DFT results

potassium nonachloroditungstate(III) (K3W2Cl9) in R3 by r2SCAN+U -> net moment per formula unit 0.00 μB